Calculated properties

## CoSi [Pnma, no. 62]
DFT (r2SCAN) results
unit cell volume (8 atoms): 90.81 Å³

## Sr₂Au₃Ag [Cm, no. 8]
DFT-PBEsol results
cell volume V: 286.9 Å³
number of formula units Z: 2
volume per atom: 23.91 Å³

## BaAu₄P₂ [R3̄m, no. 166]
DFT-PBE results
cell volume V (hexagonal axes): 451.3 Å³
number of formula units Z: 3

## B1 AgF
SCAN results
volume of the conventional unit cell: 117.6 Å³
number of formula units Z: 4

## ScCo [Cmcm, no. 63]
DFT-PBEsol results
unit cell volume (8 atoms): 126.6 Å³

## MgCdF4 [P4/mmm]
CHGNet 0.3.0 (machine-learned potential) results
conventional cell volume (6 atoms): 73.39 Å³
volume per atom: 12.23 Å³

## PtGeS [Pmn21]
DFT (r2SCAN) results
conventional cell volume: 105.8 Å³
number of atoms in the cell: 6
volume per atom: 17.63 Å³

## Bi₃SbSeTe₅ [Cm, no. 8]
DFT (r2SCAN) results
unit cell volume: 694.7 Å³
number of atoms in the cell: 20